First-principles data

At the r²SCAN+rVV10 shifted to the HSE06 gap level, monoclinic Na$_2$TbDyTe$_4$ in P2/m, monoclinic shows a refractive index at 589 nm normal to the ab plane of 2.75, a b-axis refractive index at 589 nm of 3.08 and a refractive index along the a axis at 589 nm of 3.08.

At the DFT-r2SCAN level, monoclinic Ir$_2$SiGe$_3$ in Pm, monoclinic shows an average distance between Ge and its 6 nearest neighbours of 2.637 Å and an average distance between Si and its 6 nearest neighbours of 2.575 Å.